First-principles data

vdW-DF-cx predicts that kesterite ZnCu2GeS4 (space group I-4) has a unit cell volume (Z = 2) of 294.7 Å³.